DFT results

triclinic Cu2ZrHf (P1); r2SCAN; cell volume (8 atoms) 135.8 Å³
rhombohedral CoMnV2As2 (R3m); PBE; cell volume (hexagonal axes, Z = 3) 253.1 Å³
orthorhombic Pt5Pd2Zr (Fmmm); r2SCAN; cell volume (32 atoms) 503.0 Å³
tetragonal Sn2AuMg2 (P-4m2); PBEsol; cell volume 121.1 Å³; number of atoms in the cell 5
Zr2MoCu (P4/mmm); MACE-MPA-0 (machine-learned potential); cell volume 72.73 Å³; number of formula units Z 1; volume per atom 18.18 Å³
ScAu2 (I4/mmm); LDA; cell volume (6 atoms) 103.9 Å³
rhombohedral SrBa4Te5 (R-3m); PET-OMat-S (machine-learned potential); cell volume (hexagonal axes) 1296 Å³; number of atoms in the cell 30
monoclinic Al4W (Cm); revTPSS; cell volume 473.1 Å³; number of formula units Z 6
rhombohedral MnZnTe2 (R3m); HSE06+D3; cell volume (hexagonal axes) 348.1 Å³; number of formula units Z 3; volume per atom 29.01 Å³
SrP8 (P-1); r2SCAN; cell volume (Z = 2) 386.5 Å³
α-germanium; WC; cell volume 182.9 Å³; number of atoms in the cell 8
hexagonal ZnV4GeC2 (P-6m2); LDA; cell volume (Z = 1) 90.40 Å³; volume per atom 11.30 Å³
rhombohedral Mn3MgLi2O8 (R-3m); r2SCAN; cell volume (hexagonal axes) 409.9 Å³; number of atoms in the cell 42; volume per atom 9.760 Å³
Cs2SeF2Br3Cl (Fmm2); PBEsol; cell volume 1112 Å³; number of atoms in the cell 36
rhombohedral Ir8GeSi7 (R3); PBE; cell volume (hexagonal axes) 659.4 Å³; number of atoms in the cell 48; volume per atom 13.74 Å³
trigonal TmCaNaBr6 (P-31c); r2SCAN+rVV10; cell volume 563.9 Å³; number of formula units Z 2
cubic perovskite lead metastannate (Pm-3m); PBE; cell volume 72.05 Å³; number of atoms in the cell 5
tetragonal Au8Pt (I4/mmm); PBEsol; cell volume (18 atoms) 301.4 Å³
TlSiH2Cl (P21/m); r2SCAN+rVV10; cell volume (10 atoms) 214.9 Å³
rhombohedral NaCl (sodium chloride) (R3m); r2SCAN; cell volume (hexagonal axes, Z = 27) 1841 Å³
rhombohedral NbTaLiNaO6 (R3); PBEsol; cell volume (hexagonal axes) 358.6 Å³; number of formula units Z 3
cubic AgCu3Sc4 (Im-3m); r2SCAN; cell volume 284.3 Å³; number of atoms in the cell 16
orthorhombic Bi2In2PdAg (F222); PBEsol; cell volume 548.6 Å³; number of atoms in the cell 24; volume per atom 22.86 Å³
hexagonal PtIr6B3 (P-6m2); PBEsol; cell volume 120.2 Å³; number of atoms in the cell 10